Calculated properties

Within r2SCAN, harmonic, at constant volume, hexagonal LiZnSb in P63mc (element: Li) is found to have a C$_v$ (r2SCAN, harmonic, T = 298 K) of 71.1 J/(mol K).
Within r2SCAN, harmonic, at constant volume, SrGa2 in P6/mmm is found to have a C$_v$ (r2SCAN, harmonic, T = 298 K) of 72.3 J/(mol K).
Within r2SCAN, harmonic, at constant volume, YGa2 in P6/mmm is found to have a C$_v$ (r2SCAN, harmonic, T = 298 K) of 71.1 J/(mol K).
Within r2SCAN, harmonic, at constant volume, Ba3In2O6 in I4/mmm is found to have a C$_v$ (r2SCAN, harmonic, T = 298 K) of 240 J/(mol K).
Experimentally, Al2TiO5 (Cmcm) has a heat capacity of 130 J/(mol K) (ceramic, 298 K). Within r2SCAN, harmonic, at constant volume, Al2TiO5 in Pnma is found to have a C$_v$ (r2SCAN, harmonic, T = 298 K) of 135.2 J/(mol K).
Within r2SCAN, harmonic, at constant volume, orthorhombic CaPdIn$_2$ in Cmcm, no. 63 (element: In) is found to have a C$_v$ (r2SCAN, harmonic, T = 298 K) of 96.8 J/(mol K).
Within r2SCAN, harmonic, at constant volume, rhombohedral ZnGa$_4$As$_4$S in R3m, no. 160 is found to have a C$_v$ (r2SCAN, harmonic, T = 298 K) of 231 J/(mol K).
cryolite-type sodium hexafluorogallate (Na3GaF6) was studied in r2SCAN, harmonic, at constant volume, where its C$_v$ (r2SCAN, harmonic, T = 298 K) equals 215 J/(mol K).